Simulation summary

Within derived from displacements and Berry phases for the dielectric response (r2SCAN+U), tetragonal spinel Mn2CoO4 is found to have an average frequency of the IR-active modes of 330 1/cm.
Within derived from displacements and Berry phases for the dielectric response (r2SCAN), tetragonal MnMg3Te4 in P-4m2, no. 115 is found to have an average frequency of the IR-active modes of 222 1/cm.